Compound & Symmetry & Theory & Remark & Result \\
\hline
Na2IrF6 & P-31m & r²SCAN & - & unit-cell volume 118.7 Å³; number of atoms in the cell 9 \\
Cd$_{6}$ZnSeTe$_{6}$ & Cm, No. 8 & GGA-PBE & - & unit-cell volume 959.3 Å³; number of atoms in the cell 28 \\
cubic perovskite KZnF$_{3}$ & - & GGA-PBE & - & volume of the conventional unit cell (Z = 1) 70.30 Å³ \\
Ti12Cu3Ni & I4/mmm & MACE-MPA-0 (machine-learned potential) & - & unit cell volume 503.5 Å³; number of formula units Z 2; volume per atom 15.74 Å³ \\
Li$_{2}$MgNb$_{4}$O$_{8}$ & R$\bar{3}$m, No. 166 & HSE & - & conventional cell volume (hexagonal axes, Z = 6) 951.3 Å³ \\
WTiC$_{2}$ & R$\bar{3}$m, No. 166 & PET-OMAD-S (machine-learned potential) & - & cell volume V (hexagonal axes) 120.3 Å³; number of atoms in the cell 12 \\
Mn$_{2}$SeTe & P3m1, No. 156 & MACE-MPA-0 (machine-learned potential) & not the ground state & conventional cell volume 118.6 Å³; number of formula units Z 1 \\
NiRhF$_{6}$ & R$\bar{3}$, No. 148 & r²SCAN & - & volume of the conventional unit cell (hexagonal axes) 282.0 Å³; number of formula units Z 3 \\
C$_{7}$H$_{9}$FN$_{2}$O$_{2}$ & P$\bar{1}$, No. 2 & r²SCAN+rVV10 & - & volume of the unit cell (Z = 2) 367.5 Å³ \\
GdPt & Pnma, No. 62 & rev-vdW-DF2 & - & unit-cell volume (Z = 4) 179.6 Å³; volume per atom 22.45 Å³ \\
TaNbC$_{2}$ & P4/mmm, No. 123 & GGA-PBE & - & unit cell volume 45.00 Å³; number of formula units Z 1 \\
Ca12Sn3SiO4 & P4/mmm & GGA-PBEsol & - & unit cell volume (20 atoms) 428.7 Å³ \\
CaRh$_{2}$B$_{2}$ & Fddd, No. 70 & r²SCAN & - & volume of the unit cell (Z = 8) 574.4 Å³ \\
Be3Te2I2 & P-4m2 & r²SCAN+rVV10 & - & conventional cell volume (14 atoms) 368.9 Å³; volume per atom 26.35 Å³ \\
Na$_{2}$AgAuF$_{8}$ & Fmmm, No. 69 & r²SCAN+D3(BJ) & - & unit cell volume (48 atoms) 633.3 Å³ \\
BiIn$_{3}$(BO$_{3}$)$_{4}$ & R$\bar{3}$c, No. 167 & r²SCAN & - & cell volume (hexagonal axes, Z = 6) 1334 Å³ \\
Pd$_{25}$Ge$_{9}$ & P$\bar{3}$, No. 147 & r²SCAN & - & unit-cell volume (Z = 1) 505.6 Å³; volume per atom 14.87 Å³ \\
wurtzite AlAs & P6$_{3}$mc, No. 186 & revTPSS & - & volume of the unit cell 91.91 Å³; number of atoms in the cell 4 \\
Nb$_{2}$SnC MAX phase & - & revPBE & - & cell volume V (Z = 2) 129.9 Å³ \\
TaRh$_{2}$ & Pnma, No. 62 & PET-OMat-S (machine-learned potential) & - & unit cell volume 183.6 Å³; number of formula units Z 4 \\
Ta$_{5}$C$_{4}$H & I4/m, No. 87 & r²SCAN & - & cell volume (20 atoms) 218.4 Å³ \\
NaIn$_{2}$I$_{3}$ & Immm, No. 71 & r²SCAN & - & volume of the conventional unit cell (12 atoms) 476.9 Å³ \\
Ag$_{2}$IrWO$_{6}$ & P$\bar{1}$, No. 2 & r²SCAN & - & cell volume (Z = 8) 1084 Å³ \\
BeCO$_{3}$ & P3$_{1}$21, No. 152 & HSE & - & volume of the conventional unit cell (15 atoms) 131.1 Å³; volume per atom 8.740 Å³ \\